1. TlInTe [Cmc21]: PET-OMAD-S (machine-learned potential) cell volume V (12 atoms) 385.2 Å³, volume per atom 32.10 Å³
2. LuScAu2 [Fm-3m]: PBE cell volume V (Z = 4) 335.5 Å³
3. AgCaLaTeO6 [F-43m]: PBE cell volume V (Z = 4) 576.7 Å³
4. Sn2SeTe [R-3m]: PBE cell volume V (hexagonal axes) 363.0 Å³, number of formula units Z 3
5. Mg2CdSe3 [Cc]: r2SCAN cell volume V 647.8 Å³, number of atoms in the cell 24
6. MgZn3S4 [R3m]: LDA cell volume V (hexagonal axes) 469.4 Å³, number of atoms in the cell 24, volume per atom 19.56 Å³
7. TaMo2C [P63/mmc]: PBEsol cell volume V 110.4 Å³, number of formula units Z 2
8. BaRhSnF [P4/nmm]: r2SCAN cell volume V (8 atoms) 186.3 Å³
9. lanthanum orthochromite [P63/mmc]: PBE cell volume V 143.1 Å³, number of formula units Z 2
10. CaMgGe [F-43m]: PET-OMat-S (machine-learned potential) cell volume V 313.8 Å³, number of atoms in the cell 12, volume per atom 26.15 Å³
11. BaAgSeF [P4/nmm]: SG4 cell volume V 171.5 Å³, number of formula units Z 2
12. BiAl3Te6 [P622]: r²SCAN+rVV10 cell volume V 873.6 Å³, number of atoms in the cell 20, volume per atom 43.68 Å³
13. V7Cu [I4/mmm]: r2SCAN cell volume V (16 atoms) 209.5 Å³
14. BeSnAsP [Cc]: r2SCAN cell volume V (16 atoms) 336.3 Å³
15. C18H12BrN5O [P-1]: r²SCAN+rVV10 cell volume V (Z = 2) 769.6 Å³, volume per atom 10.40 Å³
16. K3Mn2Br7 [P63]: r²SCAN+U+rVV10 cell volume V 773.0 Å³, number of atoms in the cell 24
17. Sr2CuF6 [Cmce]: r²SCAN+rVV10 cell volume V (36 atoms) 528.5 Å³
18. CrGeSTe [R-3m]: PBEsol cell volume V (hexagonal axes) 485.5 Å³, number of formula units Z 6, volume per atom 20.23 Å³
19. K3AsTe3 [P213]: r²SCAN+rVV10 cell volume V 1077 Å³, number of atoms in the cell 28
20. MgHfAs2 [R3m]: r2SCAN cell volume V (hexagonal axes, 12 atoms) 250.6 Å³, volume per atom 20.88 Å³
21. Ti2Ta3NbN6 [P-6m2]: r2SCAN cell volume V 123.0 Å³, number of formula units Z 1
22. ZnS2C2O6F6 [R-3]: r²SCAN+D3(BJ) cell volume V (hexagonal axes) 631.4 Å³, number of formula units Z 3
23. SnHgSeTe [Pm]: rVV10 cell volume V 235.0 Å³, number of atoms in the cell 8
24. Sn2GeO6 [Pnma]: r²SCAN+rVV10 cell volume V 439.2 Å³, number of atoms in the cell 36